DFT results

Formula, Space group, Functional, Cell volume per atom [Å³ per atom]
NbCo3, P63mc, LAK, 14
AlGa5Te6, Cm, r2SCAN+D3(BJ), 31
AgInZrSe3, P2_1/m, PBEsol, 24
TiV2Mo, F-43m, HSE06, 14